Simulation summary

Q: What does EAM (force field) give for WCuAl2 (P4/mmm) (remark: doubtful: it relaxed to a cell whose proportions differ from the given one's by over 8%)?
A: The unit cell volume is 61.52 Å³ and the number of formula units Z is 1.

Task: estimate the r²SCAN result for Ac2N2Se (C2/c).
Answer: unit cell volume (Z = 4) 442.8 Å³

Q: What does r²SCAN give for Al3La4I6 (P-31m)?
A: The unit cell volume (26 atoms) is 1016 Å³.

Q: What does MACE-MPA-0 (machine-learned potential) give for Al2Ga4As5P (P1)?
A: The unit cell volume is 278.2 Å³ and the number of formula units Z is 1.

Q: What does r²SCAN give for InAuMg2 (P4/mmm)?
A: The unit cell volume is 80.52 Å³, the number of atoms in the cell is 4 and the volume per atom is 20.13 Å³.

Task: estimate the r²SCAN result for Cu2LaSi2 (I4/mmm).
Answer: unit cell volume 170.2 Å³, number of formula units Z 2 and volume per atom 17.02 Å³

Task: estimate the PBE result for CuLa2S4 (I4/mmm).
Answer: unit cell volume 310.0 Å³ and number of atoms in the cell 14

Q: What does SevenNet-l3i5 (machine-learned potential) give for Zr3CuPd3Si2 (P-62m)?
A: The unit cell volume (Z = 1) is 151.1 Å³.

Task: estimate the r²SCAN result for Mg3BaO4 (Pm-3m).
Answer: unit cell volume 108.6 Å³ and number of atoms in the cell 8

Q: What does r²SCAN give for RhSrBaO3 (C2/m)?
A: The unit cell volume (Z = 4) is 386.2 Å³.

Q: What does PBEsol give for PbC3 (P-4m2)?
A: The unit cell volume is 47.24 Å³ and the number of atoms in the cell is 4.

Task: estimate the GFN1-xTB (tight binding) result for TiZr2TaSe8 (C2/m) (remark: doubtful: it relaxed to a cell whose proportions differ from the given one's by over 8%).
Answer: unit cell volume (24 atoms) 511.0 Å³ and volume per atom 21.29 Å³

Q: What does PBE give for V2Ta3Ge3B (P6_3/mcm)?
A: The unit cell volume (Z = 2) is 257.9 Å³.

Q: What does r2SCAN+rVV10 give for AuNi4Zr (F-43m)?
A: The unit cell volume is 307.7 Å³, the number of atoms in the cell is 24 and the volume per atom is 12.82 Å³.

Q: What does r²SCAN give for IrSn2 (Fm-3m)?
A: The unit cell volume is 258.5 Å³ and the number of formula units Z is 4.

Q: What does r2SCAN0 give for FeGa3 (P42/mnm)?
A: The unit cell volume (16 atoms) is 241.9 Å³.

Q: What does MACE-MPA-0 (machine-learned potential) give for Zn4Ag5Ta (P4/mmm)?
A: The unit cell volume is 163.3 Å³ and the number of formula units Z is 1.

Task: estimate the PBEsol result for ScSe2 (Pmmn).
Answer: unit cell volume 118.1 Å³ and number of atoms in the cell 6

Task: estimate the PBE result for BiMn3O8 (R-3m).
Answer: unit cell volume (hexagonal axes) 470.3 Å³ and number of formula units Z 3

Task: estimate the PBEsol result for SrAuSb (P-6m2).
Answer: unit cell volume (3 atoms) 83.34 Å³ and volume per atom 27.78 Å³

Q: What does r2SCAN+U give for V2FeO6 (C2/m)?
A: The unit cell volume (Z = 2) is 203.9 Å³.

Task: estimate the HSE06+D3 result for indium oxyhydroxide (InO(OH)) (Pmn2_1).
Answer: unit cell volume 78.48 Å³, number of atoms in the cell 8 and volume per atom 9.810 Å³

Task: estimate the r²SCAN result for Co4Cu18Te15 (P4mm).
Answer: unit cell volume 761.8 Å³, number of formula units Z 1 and volume per atom 20.59 Å³

Q: What does LDA give for AlB2P3 (P3m1)?
A: The unit cell volume (6 atoms) is 83.67 Å³.